Computed values

high-pressure UO3 / r2SCAN meta-GGA / U-site Vzz 52.0 ×10²¹ V/m² / EFG asymmetry parameter η at the U site 0.21
VTe4I [P-1] / r2SCAN+rVV10 / V-site Vzz 4.07 ×10²¹ V/m² / EFG asymmetry parameter η at the V site 0.24 / V NQCC (absolute value) 5.11 MHz / highest ν_NQR(V) 1.09 MHz / I-site Vzz -27.5 ×10²¹ V/m² / EFG asymmetry parameter η at the I site 0.35
ScRu2GaC [Cmcm] / r2SCAN meta-GGA / C-site Vzz -3.24 ×10²¹ V/m² / EFG asymmetry parameter η at the C site 0.24
HfZrZn3 [Cmcm] / r2SCAN meta-GGA / Hf-site Vzz -22.2 ×10²¹ V/m² / EFG asymmetry parameter η at the Hf site 0.31 / Hf NQCC (absolute value) 1808 MHz / highest ν_NQR(Hf) 384 MHz / Zr-site Vzz -11.5 ×10²¹ V/m² / EFG asymmetry parameter η at the Zr site 0.16
ScCrP [P-62m] / r2SCAN meta-GGA / Sc-site Vzz 1.35 ×10²¹ V/m² / EFG asymmetry parameter η at the Sc site 0.27 / Sc NQCC (absolute value) 7.16 MHz / highest ν_NQR(Sc) 1.52 MHz / Cr-site Vzz 2.03 ×10²¹ V/m² / EFG asymmetry parameter η at the Cr site 0.62
Na2Sc2HfSe6 [C2/m] / r2SCAN+rVV10 / Na-site Vzz -0.194 ×10²¹ V/m² / EFG asymmetry parameter η at the Na site 0.14 / Na NQCC (absolute value) 0.488 MHz / highest ν_NQR(Na) 0.245 MHz / Sc-site Vzz -0.37 ×10²¹ V/m² / EFG asymmetry parameter η at the Sc site 0.94
Mo3P [I-42m] / r2SCAN meta-GGA / P-site Vzz 2.54 ×10²¹ V/m² / EFG asymmetry parameter η at the P site 0.37
NbCoNiB2 [I-4m2] / r2SCAN meta-GGA / Nb-site Vzz -4.15 ×10²¹ V/m² / EFG asymmetry parameter η at the Nb site 0.00 / Nb NQCC (absolute value) 32.1 MHz / highest ν_NQR(Nb) 5.35 MHz / Co-site Vzz -0.02 ×10²¹ V/m² / Ni-site Vzz 1.80 ×10²¹ V/m²
CaAu5In2 [Immm] / r2SCAN meta-GGA / Ca-site Vzz 2.73 ×10²¹ V/m² / EFG asymmetry parameter η at the Ca site 0.15 / Ca NQCC (absolute value) 2.69 MHz / highest ν_NQR(Ca) 0.576 MHz / EFG asymmetry parameter η at the In site 1
Cs3RbZn2Cl8 [P-3m1] / r2SCAN+rVV10 / Rb-site Vzz -3.83 ×10²¹ V/m² / EFG asymmetry parameter η at the Rb site 0.00 / Rb NQCC (absolute value) 12.4 MHz / highest ν_NQR(Rb) 6.18 MHz / Zn-site Vzz -3.56 ×10²¹ V/m² / EFG asymmetry parameter η at the Zn site 0.00
NbV3Ru6 [P21/m] / r2SCAN meta-GGA / Nb-site Vzz 2.39 ×10²¹ V/m² / EFG asymmetry parameter η at the Nb site 0.67 / Nb NQCC (absolute value) 18.5 MHz / highest ν_NQR(Nb) 2.96 MHz
Cr4RuIr3 [I4/mmm] / r2SCAN meta-GGA / Cr-site Vzz -0.88 ×10²¹ V/m² / EFG asymmetry parameter η at the Cr site 0.68 / Cr NQCC (absolute value) 3.17 MHz / highest ν_NQR(Cr) 1.71 MHz / EFG asymmetry parameter η at the Ru site 0.00
TiCrRh6 [P4/mmm] / r2SCAN meta-GGA / Ti-site Vzz -0.34 ×10²¹ V/m² / EFG asymmetry parameter η at the Ti site 0.00 / Ti NQCC (absolute value) 2.05 MHz / highest ν_NQR(Ti) 0.440 MHz / Cr-site Vzz 0.61 ×10²¹ V/m² / EFG asymmetry parameter η at the Cr site 0.00
KScSe4 [P4/nbm] / r2SCAN+rVV10 / K-site Vzz -1.12 ×10²¹ V/m² / EFG asymmetry parameter η at the K site 0.00 / K NQCC (absolute value) 1.63 MHz / highest ν_NQR(K) 0.814 MHz / Sc-site Vzz 1.20 ×10²¹ V/m² / EFG asymmetry parameter η at the Sc site 0.00
Cd2BeO3 [Cmc21] / r2SCAN meta-GGA / Cd-site Vzz 5.22 ×10²¹ V/m² / EFG asymmetry parameter η at the Cd site 0.90 / Be-site Vzz -0.05 ×10²¹ V/m² / EFG asymmetry parameter η at the Be site 0.31 / Be NQCC (absolute value) 0.064 MHz / highest ν_NQR(Be) 0.033 MHz
TlCrOsO6 [P312] / r2SCAN meta-GGA / Cr-site Vzz -0.83 ×10²¹ V/m² / EFG asymmetry parameter η at the Cr site 0.81 / Cr NQCC (absolute value) 3.00 MHz / highest ν_NQR(Cr) 1.66 MHz
Li8FeO6 [P-1] / r2SCAN+U / Fe-site Vzz 1.50 ×10²¹ V/m² / EFG asymmetry parameter η at the Fe site 0.24
Hf4AlSnC2 [P-6m2] / r2SCAN meta-GGA / Al-site Vzz -5.13 ×10²¹ V/m² / EFG asymmetry parameter η at the Al site 0.00 / Al NQCC (absolute value) 18.2 MHz / highest ν_NQR(Al) 5.45 MHz / Sn-site Vzz -29.2 ×10²¹ V/m² / EFG asymmetry parameter η at the Sn site 0.00
RhPoCl [C2/m] / r2SCAN+rVV10 / Rh-site Vzz -1.54 ×10²¹ V/m² / EFG asymmetry parameter η at the Rh site 0.51 / Po-site Vzz -25.3 ×10²¹ V/m² / EFG asymmetry parameter η at the Po site 0.96 / Cl-site Vzz 3.34 ×10²¹ V/m² / EFG asymmetry parameter η at the Cl site 0.75
FeNi3Ga2 [P-3m1] / r2SCAN meta-GGA / Fe-site Vzz -0.43 ×10²¹ V/m² / EFG asymmetry parameter η at the Fe site 0.00 / Ga-site Vzz 1.33 ×10²¹ V/m² / EFG asymmetry parameter η at the Ga site 0.00 / Ga NQCC (absolute value) 5.51 MHz / highest ν_NQR(Ga) 2.76 MHz
Ca2NiRhSn2 [Pmc21] / r2SCAN meta-GGA / Ni-site Vzz -2.37 ×10²¹ V/m² / EFG asymmetry parameter η at the Ni site 0.81 / Ni NQCC (absolute value) 9.27 MHz / highest ν_NQR(Ni) 5.11 MHz / Rh-site Vzz 4.41 ×10²¹ V/m² / EFG asymmetry parameter η at the Rh site 0.15
HfTi12Sn3 [Pmmm] / r2SCAN meta-GGA / Hf-site Vzz -11.4 ×10²¹ V/m² / EFG asymmetry parameter η at the Hf site 0.10 / Hf NQCC (absolute value) 930 MHz / highest ν_NQR(Hf) 199 MHz
Li2YPuS4 [P2/m] / r2SCAN meta-GGA / Y-site Vzz 1.37 ×10²¹ V/m² / EFG asymmetry parameter η at the Y site 0.15
Sc2V4Co3C3 [C2/c] / r2SCAN meta-GGA / Sc-site Vzz 1.63 ×10²¹ V/m² / EFG asymmetry parameter η at the Sc site 0.66 / Sc NQCC (absolute value) 8.67 MHz / highest ν_NQR(Sc) 1.77 MHz